Simulation summary

| Compound | Space group | Method | Result | observed |
|---|---|---|---|---|
| AgSrP | P-6m2 | DFT (PBEsol) | lowest optical phonon frequency at Γ (imaginary shown as negative) 112.6 cm⁻¹; orientation-averaged linear thermal expansion coefficient αL(300 K) 14.89 ×10⁻⁶ K⁻¹; linear thermal expansion coefficient perpendicular to the c axis at 300 K 12.08 ×10⁻⁶ K⁻¹; linear thermal expansivity along c at 300 K 20.50 ×10⁻⁶ K⁻¹; Grüneisen constant γ at 300 K 1.583; Cp (300 K) 73.05 J/(mol K) | - |
| NiIrMo2 | Pmmm | DFT (r2SCAN) | lowest optical phonon frequency at Γ (imaginary shown as negative) 128.8 cm⁻¹; orientation-averaged linear thermal expansion coefficient αL(300 K) 7.166 ×10⁻⁶ K⁻¹; Grüneisen constant γ at 300 K 2.206; Cp (300 K) 97.36 J/(mol K); S_298.15 128.40 J/(mol K) | - |
| BaO | P63/m | DFT (r2SCAN) | lowest optical phonon frequency at Γ (imaginary shown as negative) 36.76 cm⁻¹; orientation-averaged linear thermal expansion coefficient αL(300 K) 0.608 ×10⁻⁶ K⁻¹; Grüneisen constant γ at 300 K 0.053; Cp (300 K) 45.78 J/(mol K); S_298.15 71.08 J/(mol K) | BaO (B1, Fm-3m): linear thermal expansion coefficient = 17.8 10⁻⁶/K (293 to 1148 K); BaO (Fm-3m): heat capacity = 47.3 J/(mol K) (298.15 K); BaO (cubic, Fm-3m): standard entropy = 70 J/(mol K); BaO (rock salt, Fm-3m): Grüneisen parameter = 1.555 (280 K) |
| AlGaAsSb | Pmm2 | DFT (r2SCAN) | lowest optical phonon frequency at Γ (imaginary shown as negative) 73.28 cm⁻¹; orientation-averaged linear thermal expansion coefficient αL(300 K) 5.596 ×10⁻⁶ K⁻¹; Grüneisen constant γ at 300 K 0.717; Cp (300 K) 92.16 J/(mol K); S_298.15 129.76 J/(mol K) | - |
| AlGaPAs | R3m | DFT (r2SCAN) | lowest optical phonon frequency at Γ (imaginary shown as negative) 77.74 cm⁻¹; orientation-averaged linear thermal expansion coefficient αL(300 K) 5.005 ×10⁻⁶ K⁻¹; linear thermal expansion coefficient perpendicular to the c axis at 300 K 5.151 ×10⁻⁶ K⁻¹; linear thermal expansivity along c at 300 K 4.713 ×10⁻⁶ K⁻¹; Grüneisen constant γ at 300 K 0.726; Cp (300 K) 87.60 J/(mol K) | - |
| ZrSSe | Pnma | DFT (PBEsol) | lowest optical phonon frequency at Γ (imaginary shown as negative) 72.25 cm⁻¹; orientation-averaged linear thermal expansion coefficient αL(300 K) 9.663 ×10⁻⁶ K⁻¹; Grüneisen constant γ at 300 K 1.233; Cp (300 K) 70.17 J/(mol K); S_298.15 94.23 J/(mol K) | - |
| NiV3 | Pm-3n | DFT (PBEsol) | lowest optical phonon frequency at Γ (imaginary shown as negative) 147.6 cm⁻¹; orientation-averaged linear thermal expansion coefficient αL(300 K) 7.193 ×10⁻⁶ K⁻¹; Grüneisen constant γ at 300 K 1.467; Cp (300 K) 95.68 J/(mol K); S_298.15 108.28 J/(mol K) | - |
| Al2B3N5 | Imm2 | DFT (PBEsol) | lowest optical phonon frequency at Γ (imaginary shown as negative) 246.0 cm⁻¹; orientation-averaged linear thermal expansion coefficient αL(300 K) 2.622 ×10⁻⁶ K⁻¹; Grüneisen constant γ at 300 K 0.857; Cp (300 K) 119.9 J/(mol K); S_298.15 68.67 J/(mol K) | - |